1. SrRh2B2 [Fddd]: DFT-r2SCAN magnetic moment 0.00 μB/formula unit
2. MnCr₂O₈ (manganese chromium oxide) [P3̄, trigonal]: r2SCAN+U+rVV10 (remark: the magnetic order is undecided) total magnetization per formula unit 3.00 μB
3. CeMnCuGe₂ (cerium manganese copper germanide) [I4̄m2, tetragonal]: DFT-PBEsol (remark: doubtful; another spin order may be lower) magnetic moment 3.64 μB/formula unit
4. CrPO4·H2O [C2/c]: r2SCAN+U net magnetic moment 3.00 μB per formula unit